Q: What does r2SCAN+U give for monoclinic LiY5Mo2O12 (Cm)?
A: The mean electron effective mass is 17.00 electron masses.

Q: What does r2SCAN+rVV10 give for orthorhombic CsMnPuS3 (Cmcm)?
A: The volume is 28 Å³ per atom.

Task: estimate the r2SCAN+rVV10 with HSE06 band edges result for Cd vacancy in MgCd2ZnSe4 (I-4) (site 2c at 0 0.5 0.25).
Answer: emission width at 300 K (electron capture at charge -1) 0.38 eV

Q: What does PBEsol+DMFT give for tetragonal CaPd2P2 (P4/mmm)?
A: The largest lasting moment of a d shell in the paramagnet is 0.030 μB, the largest instantaneous moment of a d shell is 0.693 μB and the mass enhancement of the quasiparticles is 1.019.

Q: What does r²SCAN give for MoNi3 on AlN(000-1)?
A: The interface energy is 2.68 J/m².

Q: What does r²SCAN give for monoclinic InAl3Ga2N6 (Cm) ((001) biaxial strain, ε = -1.5%)?
A: The lattice constant a is 5.466 Å, the lattice constant b is 9.456 Å, the lattice constant c is 5.205 Å, the density is 5.175 g/cm³, the mean distance to the nearest neighbour is 1.903 Å and the shortest distance from In to its first shell of neighbours is 2.120 Å.

Task: estimate the HSE06 result for hexagonal ErH3.
Answer: undoped conductivity over relaxation time (a, 300 K) 0.048 ×10¹⁸ per Ω m s, undoped conductivity over relaxation time (a, 600 K) 0.53 ×10¹⁸ per Ω m s, undoped conductivity over relaxation time (a, 900 K) 1.5 ×10¹⁸ per Ω m s, undoped conductivity over relaxation time (c, 300 K) 0.050 ×10¹⁸ per Ω m s, undoped conductivity over relaxation time (c, 600 K) 0.54 ×10¹⁸ per Ω m s and undoped conductivity over relaxation time (c, 900 K) 1.5 ×10¹⁸ per Ω m s

Task: estimate the r²SCAN result for rhombohedral SrPdPt2Ga4 (R-3m).
Answer: nearest neighbours (Pt–Ga) 2.61 Å, nearest neighbours (Pd–Ga) 2.65 Å and nearest neighbours (Sr–Ga) 3.20 Å

Task: estimate the LDA result for monoclinic CaYAgS3 (C2/m).
Answer: calculated band gap 0.6 eV

Q: What does r2SCAN+rVV10 give for amorphous B60H33C7 at 1.481 g/cm³ (remark: a learned potential made the glass; the alloy has partly unmixed)?
A: The harmonic heat capacity (500 K) is 2.07 J/(g K) and the harmonic heat capacity (600 K) is 2.28 J/(g K).

Task: estimate the r²SCAN result for tetragonal LaAgCdF6 (P42nm).
Answer: electron mass (in the ab plane) 0.59 m_e and electron mass (along c) 0.56 m_e

Task: estimate the r²SCAN result for orthorhombic CrAs2 (Pnnm) (parallel spin configuration).
Answer: net magnetic moment 0.7 μB per atom

Q: What does r2SCAN+rVV10 give for triclinic C26H36MnN2O14 (P-1)?
A: The hole mass (at 2° from b) is 20 m_e.

Q: What does r²SCAN give for monoclinic Ag10Te4SeS (C2)?
A: The lattice constant a is 4.610 Å, the lattice constant b is 13.71 Å, the lattice constant c is 13.06 Å, the density is 6.840 g/cm³, the mean distance to the nearest neighbour is 2.628 Å and the β of the conventional cell is 90.05 °.

Task: estimate the r²SCAN result for orthorhombic Li3RhH4 (Cmcm) (300 K).
Answer: lattice thermal conductivity 3.4 W/(m K), isotopically pure lattice thermal conductivity 3.5 W/(m K), lattice thermal conductivity in 100 nm grains 2.8 W/(m K), lattice thermal diffusivity 1.4 mm²/s and isochoric heat capacity 2.54 MJ/(m³ K)

Q: What does r2SCAN+U+rVV10 give for triclinic CoSbF6 (P1)?
A: The net magnetic moment is 0.0 μB per atom.